Compound & Symmetry & Method & Result \\
\hline
Ca-Co-Ga compound Ca2CoGa6 & P-3m1, trigonal & r2SCAN meta-GGA & convex hull distance ΔE_hull 111 meV per atom; atomisation energy per atom 3.24 eV per atom; Fermi-level density of states 0.42 per eV per atom; Sommerfeld constant without mass enhancement 8.82 mJ/(mol K²); volumetric mass density 5.64 g/cm^3 \\
Ca-Y-Pd compound CaY2Pd3 & P4/mmm, tetragonal & r2SCAN meta-GGA & convex hull distance ΔE_hull 9 meV per atom; atomisation energy per atom 4.61 eV per atom; Fermi-level density of states 0.53 per eV per atom; Sommerfeld constant without mass enhancement 7.56 mJ/(mol K²); volumetric mass density 6.87 g/cm^3 \\
Zr2NiSi3 & Fmmm & r2SCAN meta-GGA & convex hull distance ΔE_hull 44 meV per atom; atomisation energy per atom 5.81 eV per atom; Fermi-level density of states 0.17 per eV per atom; Sommerfeld constant without mass enhancement 2.34 mJ/(mol K²); volumetric mass density 5.69 g/cm^3 \\
Ag3AsSe4 & P-43m, cubic & r²SCAN+rVV10 & convex hull distance ΔE_hull 92 meV per atom; atomisation energy per atom 2.95 eV per atom; Fermi-level density of states 0.32 per eV per atom; Sommerfeld constant without mass enhancement 6.00 mJ/(mol K²); volumetric mass density 5.77 g/cm^3 \\
yttrium zinc carbide Y8ZnC4 & C2/m, monoclinic & r2SCAN meta-GGA & convex hull distance ΔE_hull 103 meV per atom; atomisation energy per atom 5.31 eV per atom; Fermi-level density of states 0.42 per eV per atom; Sommerfeld constant without mass enhancement 12.9 mJ/(mol K²); volumetric mass density 4.80 g/cm^3 \\
Cu-Ag-Zn compound CuAg3Zn4 & P4/mmm, tetragonal & r2SCAN meta-GGA & convex hull distance ΔE_hull 24 meV per atom; atomisation energy per atom 2.35 eV per atom; Fermi-level density of states 0.23 per eV per atom; Sommerfeld constant without mass enhancement 4.40 mJ/(mol K²); volumetric mass density 9.13 g/cm^3 \\
calcium nickel silver boride CaNi3AgB & P6/mmm, hexagonal & r2SCAN meta-GGA & convex hull distance ΔE_hull 0.0 meV per atom; atomisation energy per atom 4.50 eV per atom; Fermi-level density of states 0.30 per eV per atom; Sommerfeld constant without mass enhancement 4.20 mJ/(mol K²); volumetric mass density 6.84 g/cm^3 \\
calcium thallium lead nitride Ca4TlPbN2 & Amm2, orthorhombic & r2SCAN meta-GGA & convex hull distance ΔE_hull 0.0 meV per atom; atomisation energy per atom 3.69 eV per atom; Fermi-level density of states 0.20 per eV per atom; Sommerfeld constant without mass enhancement 3.84 mJ/(mol K²); volumetric mass density 5.62 g/cm^3; formation energy E_f calculated with spin–orbit coupling (SOC) -0.861 eV per atom \\
calcium platinum boride CaPt6B3 & Cm, monoclinic & r2SCAN meta-GGA & convex hull distance ΔE_hull 100 meV per atom; atomisation energy per atom 5.96 eV per atom; Fermi-level density of states 0.29 per eV per atom; Sommerfeld constant without mass enhancement 6.9 mJ/(mol K²); volumetric mass density 14.49 g/cm^3; formation energy E_f calculated with spin–orbit coupling (SOC) -0.446 eV per atom \\
D019 MoRh3 & P63/mmc & r2SCAN meta-GGA & convex hull distance ΔE_hull 0.0 meV per atom; atomisation energy per atom 5.75 eV per atom; Fermi-level density of states 0.84 per eV per atom; Sommerfeld constant without mass enhancement 7.88 mJ/(mol K²); volumetric mass density 12 g/cm^3 \\
Sr-Tl-Bi compound Sr3TlBi2 & Immm, orthorhombic & r²SCAN+rVV10 & convex hull distance ΔE_hull 2 meV per atom; atomisation energy per atom 3.16 eV per atom; Fermi-level density of states 0.13 per eV per atom; Sommerfeld constant without mass enhancement 1.86 mJ/(mol K²); volumetric mass density 6.82 g/cm^3; formation energy E_f calculated with spin–orbit coupling (SOC) -0.941 eV per atom \\
Ce-Ni-Bi compound CeNiBi2 & P4/nmm, tetragonal & r²SCAN+rVV10 & convex hull distance ΔE_hull 22 meV per atom; atomisation energy per atom 4.16 eV per atom; Fermi-level density of states 0.68 per eV per atom; Sommerfeld constant without mass enhancement 6.44 mJ/(mol K²); volumetric mass density 10.27 g/cm^3; formation energy E_f calculated with spin–orbit coupling (SOC) -0.551 eV per atom \\
V-Al compound V13Al3 & Amm2, orthorhombic & r2SCAN meta-GGA & convex hull distance ΔE_hull 87 meV per atom; atomisation energy per atom 4.59 eV per atom; Fermi-level density of states 0.96 per eV per atom; Sommerfeld constant without mass enhancement 36.2 mJ/(mol K²); volumetric mass density 5.58 g/cm^3 \\
Cu3SiS4 & I-42m & r2SCAN meta-GGA & convex hull distance ΔE_hull 0.0 meV per atom; atomisation energy per atom 4.06 eV per atom; Fermi-level density of states 0.83 per eV per atom; Sommerfeld constant without mass enhancement 15.60 mJ/(mol K²); volumetric mass density 4.14 g/cm^3 \\
scandium chromium sulfide Sc6CrS8 & I4/mmm, tetragonal & r2SCAN meta-GGA & convex hull distance ΔE_hull 68 meV per atom; atomisation energy per atom 5.42 eV per atom; Fermi-level density of states 0.33 per eV per atom; Sommerfeld constant without mass enhancement 11.6 mJ/(mol K²); volumetric mass density 3.45 g/cm^3 \\
Y-Au-Zn compound YAu2Zn4 & Cmmm, orthorhombic & r2SCAN meta-GGA & convex hull distance ΔE_hull 48 meV per atom; atomisation energy per atom 2.83 eV per atom; Fermi-level density of states 0.36 per eV per atom; Sommerfeld constant without mass enhancement 5.95 mJ/(mol K²); volumetric mass density 9.93 g/cm^3; formation energy E_f calculated with spin–orbit coupling (SOC) -0.440 eV per atom \\
lanthanum tin silicide La8Sn2Si & C2/m, monoclinic & r2SCAN meta-GGA & convex hull distance ΔE_hull 76 meV per atom; atomisation energy per atom 4.39 eV per atom; Fermi-level density of states 1.03 per eV per atom; Sommerfeld constant without mass enhancement 26.8 mJ/(mol K²); volumetric mass density 6.46 g/cm^3; formation energy E_f calculated with spin–orbit coupling (SOC) -0.518 eV per atom \\
AgNb4P2S20 & C2/c & r²SCAN+rVV10 & convex hull distance ΔE_hull 0.0 meV per atom; atomisation energy per atom 4.34 eV per atom; Fermi-level density of states 0.12 per eV per atom; Sommerfeld constant without mass enhancement 7.6 mJ/(mol K²); volumetric mass density 3.26 g/cm^3 \\
calcium titanium nitride CaTi2N3 & Immm, orthorhombic & r2SCAN meta-GGA & convex hull distance ΔE_hull 28 meV per atom; atomisation energy per atom 6.02 eV per atom; Fermi-level density of states 0.42 per eV per atom; Sommerfeld constant without mass enhancement 5.94 mJ/(mol K²); volumetric mass density 4.15 g/cm^3 \\
Sr4Pt3Ge & Pmm2 & r2SCAN meta-GGA & convex hull distance ΔE_hull 42 meV per atom; atomisation energy per atom 4.35 eV per atom; Fermi-level density of states 0.42 per eV per atom; Sommerfeld constant without mass enhancement 7.92 mJ/(mol K²); volumetric mass density 7.55 g/cm^3; formation energy E_f calculated with spin–orbit coupling (SOC) -0.800 eV per atom \\
scandium ruthenium germanide ScRuGe & P-62m, hexagonal & r2SCAN meta-GGA & convex hull distance ΔE_hull 0.0 meV per atom; atomisation energy per atom 5.58 eV per atom; Fermi-level density of states 0.28 per eV per atom; Sommerfeld constant without mass enhancement 1.95 mJ/(mol K²); volumetric mass density 7.51 g/cm^3 \\
copper rhodium selenide CuRhSe4 & C2/m, monoclinic & r2SCAN meta-GGA & convex hull distance ΔE_hull 90 meV per atom; atomisation energy per atom 3.50 eV per atom; Fermi-level density of states 0.26 per eV per atom; Sommerfeld constant without mass enhancement 3.72 mJ/(mol K²); volumetric mass density 6.79 g/cm^3 \\
CoIrSi & Pnma & r2SCAN meta-GGA & convex hull distance ΔE_hull 33 meV per atom; atomisation energy per atom 5.96 eV per atom; Fermi-level density of states 0.47 per eV per atom; Sommerfeld constant without mass enhancement 3.33 mJ/(mol K²); volumetric mass density 12.66 g/cm^3; formation energy E_f calculated with spin–orbit coupling (SOC) -0.443 eV per atom \\
ordered FeAs0.5P0.5 & Pmc2_1, orthorhombic & r2SCAN meta-GGA & convex hull distance ΔE_hull 50 meV per atom; atomisation energy per atom 4.13 eV per atom; Fermi-level density of states 0.09 per eV per atom; Sommerfeld constant without mass enhancement 0.42 mJ/(mol K²); volumetric mass density 7.14 g/cm^3 \\
Ba2Ag3AlSn4 & P-4m2 & r2SCAN meta-GGA & convex hull distance ΔE_hull 15 meV per atom; atomisation energy per atom 3.36 eV per atom; Fermi-level density of states 0.41 per eV per atom; Sommerfeld constant without mass enhancement 9.7 mJ/(mol K²); volumetric mass density 6.85 g/cm^3; formation energy E_f calculated with spin–orbit coupling (SOC) -0.429 eV per atom \\
manganese iron arsenide MnFeAs & Pnma, orthorhombic & r2SCAN meta-GGA & convex hull distance ΔE_hull 75 meV per atom; atomisation energy per atom 3.81 eV per atom; Fermi-level density of states 0.50 per eV per atom; Sommerfeld constant without mass enhancement 3.57 mJ/(mol K²); volumetric mass density 7.09 g/cm^3 \\
cobalt manganese selenide CoMnSe2 & P-4m2, tetragonal & r²SCAN+rVV10 & convex hull distance ΔE_hull 111 meV per atom; atomisation energy per atom 3.97 eV per atom; Fermi-level density of states 0.21 per eV per atom; Sommerfeld constant without mass enhancement 1.96 mJ/(mol K²); volumetric mass density 5.15 g/cm^3 \\
ordered Hf0.25Ti0.75 & P6_3/mmc, hexagonal & r2SCAN meta-GGA & convex hull distance ΔE_hull 44 meV per atom; atomisation energy per atom 5.07 eV per atom; Fermi-level density of states 0.88 per eV per atom; Sommerfeld constant without mass enhancement 2.07 mJ/(mol K²); volumetric mass density 7.19 g/cm^3; formation energy E_f calculated with spin–orbit coupling (SOC) 0.027 eV per atom \\
Mg-Rh-Ga compound MgRh2Ga & Fm-3m, cubic & r2SCAN meta-GGA & convex hull distance ΔE_hull 0.0 meV per atom; atomisation energy per atom 4.59 eV per atom; Fermi-level density of states 0.28 per eV per atom; Sommerfeld constant without mass enhancement 2.60 mJ/(mol K²); volumetric mass density 8.97 g/cm^3 \\
La-In-Bi compound La8InBi5 & I-4, tetragonal & r²SCAN+rVV10 & convex hull distance ΔE_hull 20 meV per atom; atomisation energy per atom 4.55 eV per atom; Fermi-level density of states 0.79 per eV per atom; Sommerfeld constant without mass enhancement 25.9 mJ/(mol K²); volumetric mass density 7.89 g/cm^3; formation energy E_f calculated with spin–orbit coupling (SOC) -1.019 eV per atom \\
Mg-Ag-In compound MgAg4In2 & P6_3/mmc, hexagonal & r2SCAN meta-GGA & convex hull distance ΔE_hull 60 meV per atom; atomisation energy per atom 2.62 eV per atom; Fermi-level density of states 0.18 per eV per atom; Sommerfeld constant without mass enhancement 3.01 mJ/(mol K²); volumetric mass density 8.31 g/cm^3 \\
La4Ge5Si2 & P2/m, monoclinic & r2SCAN meta-GGA & convex hull distance ΔE_hull 24 meV per atom; atomisation energy per atom 4.83 eV per atom; Fermi-level density of states 0.40 per eV per atom; Sommerfeld constant without mass enhancement 10.4 mJ/(mol K²); volumetric mass density 6.17 g/cm^3 \\